As$_{4}$HfNi$_{3}$PdTiZr (Pm) by DFT (r2SCAN) -> energy above hull 31 meV/atom, cohesive energy 5.01 eV/atom, states at Fermi level 0.12 per eV per atom, unenhanced Sommerfeld coefficient 3.2 mJ/(mol K²), density 8.50 g/cm³, formation energy with spin-orbit coupling -0.803 eV/atom
CuAu$_{3}$ intermetallic (I4/mmm) by DFT (r2SCAN) -> energy above hull 17 meV/atom, cohesive energy 3.56 eV/atom, states at Fermi level 0.26 per eV per atom, unenhanced Sommerfeld coefficient 2.44 mJ/(mol K²), density 16.82 g/cm³, formation energy with spin-orbit coupling -0.027 eV/atom; vs experimental value: CuAu3 (phase not stated): formation enthalpy -16.1 kJ/mol (298 K)
Rh3IrSn4 (Pm) by DFT (r2SCAN) -> energy above hull 1 meV/atom, cohesive energy 4.99 eV/atom, states at Fermi level 0.39 per eV per atom, unenhanced Sommerfeld coefficient 7.36 mJ/(mol K²), density 10.71 g/cm³, formation energy with spin-orbit coupling -0.420 eV/atom
Mg$_{2}$InGa$_{6}$ intermetallic (Immm) by DFT (r2SCAN) -> energy above hull 47 meV/atom, cohesive energy 2.60 eV/atom, states at Fermi level 0.31 per eV per atom, unenhanced Sommerfeld coefficient 6.57 mJ/(mol K²), density 5.40 g/cm³